Q: What does PBEsol give for tetragonal SnSe (I4/mmm)?
A: The conventional cell volume (Z = 4) is 222.1 Å³.

Q: What does SCAN+rVV10 give for monoclinic ZrTiS6 (Pm)?
A: The cell volume V is 158.6 Å³ and the number of formula units Z is 1.

Task: estimate the PET-MAD-S 1.6 (machine-learned potential) result for rhombohedral WO3 (R-3c).
Answer: unit-cell volume (hexagonal axes) 318.1 Å³ and number of atoms in the cell 24

Task: estimate the r²SCAN result for monoclinic CuNbO3 (C2/m).
Answer: unit cell volume (40 atoms) 550.4 Å³

Task: estimate the PBEsol result for tetragonal V3Pd2 (I4/mmm).
Answer: unit cell volume 136.0 Å³ and number of atoms in the cell 10

Task: estimate the rigid-ion Morse (force field) result for orthorhombic MnNiTiO4 (Imma) (remark: not the ground state).
Answer: conventional cell volume 312.0 Å³, number of formula units Z 4 and volume per atom 11.14 Å³

Q: What does SevenNet-l3i5 (machine-learned potential) give for trigonal TiSi3O8 (P3m1)?
A: The cell volume is 228.2 Å³ and the number of formula units Z is 1.

Task: estimate the PBEsol result for cubic Li2ScRuO6 (Fm-3m).
Answer: unit-cell volume 469.2 Å³ and number of formula units Z 4